First-principles data

At the PBEsol level, Au shows a unit cell volume of 69.13 Å³ and a number of atoms in the cell of 4.
At the PBE level, B<sub>2</sub>AsSb (#160) shows a conventional cell volume (hexagonal axes) of 196.1 Å³ and a number of formula units Z of 3.
At the HSE06 level, ScTe<sub>5</sub> (#63) shows a cell volume (Z = 4) of 854.4 Å³.
At the r²SCAN level, Mn5Co2Al (P4/nmm) shows a cell volume V of 207.0 Å³, a number of atoms in the cell of 16 and a volume per atom of 12.94 Å³.
According to PBE+U, MnFe2Ga3O9 (Cmcm) has a unit cell volume (Z = 4) of 653.4 Å³.
At the SevenNet-l3i5 (machine-learned potential) level, sinoite (Si<sub>2</sub>N<sub>2</sub>O) shows a conventional cell volume (Z = 4) of 243.4 Å³.
At the r²SCAN level, YScGa6 (P4/mmm) shows a unit cell volume (Z = 1) of 144.2 Å³ and a volume per atom of 18.02 Å³.
According to PBE, GaAlSb2 (R3m) has a volume of the unit cell (hexagonal axes) of 359.9 Å³ and a number of formula units Z of 3.